Calculated properties

Q: What does DFT-LDA give for Ca4Sc6O13 (space group No. 217) (remark: doubtful: it includes the strain energy of another functional's geometry)?
A: The formation energy is -3.48 eV per atom.

Q: What does DFT (r2SCAN) give for Rb2CrH5 (space group No. 123)?
A: The B_0 is 20 GPa.

Task: estimate the PBEsol+DMFT at 600 K with a fixed double counting, paramagnetic result for MnCoGa (space group No. 107).
Answer: E_g (DMFT, paramagnetic) 0.0 eV, highest DMFT-calculated instantaneous local moment along the quantization axis 3.48 Bohr magnetons and largest persistent on-site moment along one axis in the paramagnetic DMFT solution 3.27 Bohr magnetons

Task: estimate the r²SCAN+rVV10 result for Sr4SbS2 (space group No. 63).
Answer: Bader volume averaged over Sr sites 21.8 Å³, Bader volume averaged over Sb sites 58.7 Å³ and Bader volume averaged over S sites 37.1 Å³